First-principles data

r2SCAN predicts that orthorhombic Mg₅Zn (space group Amm2) (+1% biaxial strain in the (100) plane) has an average volume per atom of 21.1 Å³/atom.